Q: What does r2SCAN+U give for BiNiO3 (bismuth nickelate) (space group #146)?
A: The net magnetization is 0.20 T and the Fermi-level spin polarization is 100 %.

Task: estimate the r2SCAN meta-GGA result for V3Cr2Co (space group #123).
Answer: net magnetization 0.062 T and Fermi-level spin polarization 74 %

Q: What does r2SCAN meta-GGA give for NaCoIO6 (space group #149)?
A: The net magnetization is 0.11 T.

Q: What does r2SCAN meta-GGA give for Y3Ag4MnS8 (space group C2/m)?
A: The net magnetization is 0.14 T.

Task: estimate the r2SCAN meta-GGA result for Ca2LaPt (space group #62).
Answer: net magnetization 0.046 T and Fermi-level spin polarization 10 %

Q: What does r2SCAN meta-GGA give for Fe2Co3Ir2 (space group #12)?
A: The net magnetization is 1.63 T and the Fermi-level spin polarization is -45 %.

Task: estimate the r2SCAN meta-GGA result for Co2Pd6Cu (space group #69).
Answer: net magnetization 0.54 T and Fermi-level spin polarization -29 %

Task: estimate the r2SCAN meta-GGA result for Tl2AmP4O12 (space group #82).
Answer: net magnetization 0.28 T

Task: estimate the r2SCAN meta-GGA result for Hf5FeSb2 (space group #140).
Answer: net magnetization 0.18 T and Fermi-level spin polarization 15 %

Task: estimate the r2SCAN meta-GGA result for VCo3Ni4 (space group I4/mmm).
Answer: net magnetization 0.88 T and Fermi-level spin polarization -34 %

Q: What does r2SCAN meta-GGA give for Ba4Al3Sn (space group Pmm2)?
A: The net magnetization is 0.068 T and the Fermi-level spin polarization is 2 %.

Task: estimate the r2SCAN+U result for orthorhombic perovskite SrUO3.
Answer: net magnetization 0.29 T

Task: estimate the r2SCAN meta-GGA result for EuGa2Si2O8 (space group P-3).
Answer: net magnetization 0.44 T and Fermi-level spin polarization 87 %

Q: What does r2SCAN meta-GGA give for Sr2AuGa3 (space group P-6m2)?
A: The net magnetization is 0.040 T and the Fermi-level spin polarization is 6 %.

Q: What does r2SCAN meta-GGA give for BiNiSe (space group #31)?
A: The net magnetization is 0.074 T and the Fermi-level spin polarization is -16 %.

Task: estimate the r2SCAN+U+rVV10 result for Cs2VBr4Cl2 (space group Fmmm).
Answer: net magnetization 0.041 T

Task: estimate the r2SCAN+U result for Na4ZnMnO6 (space group #5).
Answer: net magnetization 0.45 T

Q: What does r2SCAN+U+rVV10 give for MnNpBr5 (space group #15)?
A: The net magnetization is 0.42 T.

Q: What does r2SCAN meta-GGA give for FePd8Zn2 (space group #71)?
A: The net magnetization is 0.33 T and the Fermi-level spin polarization is -37 %.

Task: estimate the r2SCAN+U result for Cr3Ta8O24 (space group #44).
Answer: net magnetization 0.29 T and Fermi-level spin polarization 68 %

Q: What does r2SCAN+U give for La4CoO8 (space group #65)?
A: The net magnetization is 0.065 T.

Task: estimate the r2SCAN+rVV10 result for Eu2O(OH)2 (space group #164).
Answer: net magnetization 1.73 T and Fermi-level spin polarization 100 %

Task: estimate the r2SCAN+rVV10 result for CsRb2Cu2Cl6 (space group #12).
Answer: net magnetization 0.033 T and Fermi-level spin polarization -100 %

Q: What does r2SCAN meta-GGA give for YbOsO3 (space group #63)?
A: The net magnetization is 0.13 T and the Fermi-level spin polarization is -82 %.

Task: estimate the r2SCAN meta-GGA result for La2Np2O7 (space group Fd-3m).
Answer: net magnetization 0.40 T

Task: estimate the r2SCAN meta-GGA result for C15 CaIr2 (space group Fd-3m).
Answer: net magnetization 0.098 T and Fermi-level spin polarization 2 %

Q: What does r2SCAN+U give for Mn2Fe3Ti(PO4)6 (space group #1)?
A: The net magnetization is 0.37 T.

Q: What does r2SCAN meta-GGA give for Fe2Rh5Ga (space group #55)?
A: The net magnetization is 1.04 T and the Fermi-level spin polarization is 8 %.

Q: What does r2SCAN+U give for Sr7CaMn2Fe6O24 (space group #38)?
A: The net magnetization is 0.78 T and the Fermi-level spin polarization is 62 %.

Task: estimate the r2SCAN meta-GGA result for LiRu2(P2O7)2 (space group #2).
Answer: net magnetization 0.14 T and Fermi-level spin polarization -100 %

Task: estimate the r2SCAN meta-GGA result for ScTi4Co5 (space group #123).
Answer: net magnetization 0.32 T and Fermi-level spin polarization 65 %

Task: estimate the r2SCAN+U result for PuTiO3Cl (space group C2/m).
Answer: net magnetization 0.61 T